Calculated properties

Within SCAN, ordered Sn0.5Si0.5O2 (Cc, monoclinic) is found to have a cell volume of 384.2 Å³ and a number of atoms in the cell of 24.

ordered GaP0.25Sb0.75 (Amm2, orthorhombic) was studied in DFT (PBEsol), where its cell volume equals 420.8 Å³ and its number of atoms in the cell equals 16.

TaMo2N (Cmmm, orthorhombic) was studied in MS1, where its cell volume equals 110.2 Å³, its number of formula units Z equals 2 and its volume per atom equals 13.78 Å³.

Al7As3Sb4 (R3m, rhombohedral) was studied in r2SCAN meta-GGA, where its cell volume (hexagonal axes, 42 atoms) equals 1116 Å³.